Crystal & Symmetry & Theory & Result \\
\hline
sodium bismuthate & R3c & r2SCAN & cell volume (hexagonal axes) 394.8 Å³; number of formula units Z 6; volume per atom 13.16 Å³ \\
ReTcO4 & P2/c & r2SCAN & cell volume (Z = 2) 124.0 Å³ \\
Yb2PdWO6 & C2/m & r²SCAN+U & cell volume (20 atoms) 260.2 Å³ \\
LiNbO3-type lithium tantalate & - & PBE & cell volume (hexagonal axes) 325.3 Å³; number of formula units Z 6 \\
KNbSe2 & P63/mmc & r2SCAN & cell volume (Z = 2) 183.5 Å³ \\
Ga2PSb & R3m & PBEsol & cell volume (hexagonal axes) 580.5 Å³; number of formula units Z 6; volume per atom 24.19 Å³ \\
Hf2NbTi3C6 & C2/m & PBE & cell volume 268.6 Å³; number of formula units Z 2 \\
lanthanum(III) selenide & R-3c & r²SCAN+rVV10 & cell volume (hexagonal axes) 995.7 Å³; number of formula units Z 6; volume per atom 33.19 Å³ \\